Calculated properties

We ran r2SCAN+U on monoclinic Ba3Cr2O9Zr (No. 5) and found that its C46 is 14.9 GPa. When cubic Au5La (No. 216) is calculated with r2SCAN meta-GGA, the EFG V_zz (La) is 0.00 ×10²¹ V/m².